CsRbCdBr4 [Ama2] by r2SCAN+rVV10 shifted to the HSE06 gap → refractive index n along [100] at λ = 589 nm 1.75, refractive index at 589 nm for light polarized along b 1.74, refractive index for 589 nm light polarised parallel to the c-axis 1.75
ZnNiSi2O6 [C2/c] by r2SCAN+U shifted to the HSE06 gap → refractive index for 589 nm light polarised at an angle of 9° to the a-axis 1.73, refractive index at 589 nm for light polarized along b 1.74, principal refractive index at 589 nm (axis nearly normal to the ab plane) 1.77
C15H10Cl2O2 [P-1] by r2SCAN+rVV10 shifted to the HSE06 gap → refractive index (589 nm, nearly ⊥ bc plane) 1.56, index of refraction at 39° to the b-axis for a wavelength of 589 nm 2.04, refractive index (589 nm, 35° from c) 2.65
K3Mg2PaO6 [C2/m] by r2SCAN shifted to the HSE06 gap → refractive index along c* at a wavelength of 589 nm 1.76, refractive index at 589 nm for light polarized along b 1.80, refractive index n along [100] at λ = 589 nm 1.80
Ac2MoSbO8 [P-1] by r2SCAN+U shifted to the HSE06 gap → refractive index for 589 nm light polarised at an angle of 23° to the a-axis 2.02, refractive index (589 nm, 7° from c) 2.19, index of refraction at 44° to the b-axis for a wavelength of 589 nm 2.29
Ca3Ir(CN)3 [P6_3/m] by r2SCAN shifted to the HSE06 gap → real part of the refractive index at 589 nm with the electric field perpendicular to c 3.22, refractive index for 589 nm light polarised parallel to the c-axis 2.25
RbGeON [Pca21] by r2SCAN shifted to the HSE06 gap → refractive index n along [100] at λ = 589 nm 1.87, refractive index at 589 nm for light polarized along b 1.86, refractive index for 589 nm light polarised parallel to the c-axis 1.90
NdMn3V4O12 [R-3] by r2SCAN+U shifted to the HSE06 gap → real part of the refractive index at 589 nm with the electric field perpendicular to c 2.63, refractive index for 589 nm light polarised parallel to the c-axis 3.58
KHg2RuCl8 [P-1] by r2SCAN+rVV10 shifted to the HSE06 gap → index of refraction at 19° to the b-axis for a wavelength of 589 nm 1.94, refractive index (589 nm, 22° from c) 2.03, refractive index for 589 nm light polarised at an angle of 22° to the a-axis 2.11
C4H3BrN2 [P2_1/c] by r2SCAN+rVV10 shifted to the HSE06 gap → principal refractive index at 589 nm (axis nearly normal to the ab plane) 1.57, refractive index for 589 nm light polarised at an angle of 9° to the a-axis 1.96, refractive index at 589 nm for light polarized along b 2.04
Rb2ZrAs2 [Ibam] by r2SCAN+rVV10 shifted to the HSE06 gap → refractive index n along [100] at λ = 589 nm 2.64, refractive index at 589 nm for light polarized along b 2.66, refractive index for 589 nm light polarised parallel to the c-axis 1.88
YBiTe3 [P21/m] by r2SCAN shifted to the HSE06 gap + SOC → refractive index (589 nm, 48° from c) 4.14, refractive index at 589 nm for light polarized along b 4.16, refractive index for 589 nm light polarised at an angle of 36° to the a-axis 4.30
K2MgBr3F [Immm] by r2SCAN+rVV10 shifted to the HSE06 gap → refractive index n along [100] at λ = 589 nm 1.66, refractive index at 589 nm for light polarized along b 1.73, refractive index for 589 nm light polarised parallel to the c-axis 1.73
holmium oxide (Ho2O3) [P-3m1] by r2SCAN shifted to the HSE06 gap → real part of the refractive index at 589 nm with the electric field perpendicular to c 2.03, refractive index for 589 nm light polarised parallel to the c-axis 1.99; vs expt.: Ho2O3 (C, Ia-3): refractive index 1.963 (at 589 nm)
Li2BaSb2 [I4/mmm] by r2SCAN+rVV10 shifted to the HSE06 gap → real part of the refractive index at 589 nm with the electric field perpendicular to c 3.38, refractive index for 589 nm light polarised parallel to the c-axis 3.42
C14H10HgN6S2 [C2/c] by r2SCAN+rVV10 shifted to the HSE06 gap → refractive index (589 nm, 24° from c) 1.85, refractive index for 589 nm light polarised at an angle of 30° to the a-axis 2.04, refractive index at 589 nm for light polarized along b 2.10